Q: What does PBEsol give for the Ca-Yb compound CaYb in No. 59?
A: The unit cell volume is 311.3 Å³, the number of atoms in the cell is 8 and the volume per atom is 38.91 Å³.

Q: What does HSE06 give for the lanthanum cobalt nickel arsenide LaCoNiAs<sub>2</sub> in No. 119 (remark: doubtful)?
A: The unit cell volume is 177.4 Å³, the number of atoms in the cell is 10 and the volume per atom is 17.74 Å³.

Q: What does r²SCAN+rVV10 give for orthorhombic NdAuAs2 in Pnma?
A: The unit cell volume is 344.2 Å³, the number of atoms in the cell is 16 and the volume per atom is 21.51 Å³.

Q: What does PET-OMat-S (machine-learned potential) give for V3W6Mo2 in C2/m?
A: The unit cell volume is 337.9 Å³, the number of formula units Z is 2 and the volume per atom is 15.36 Å³.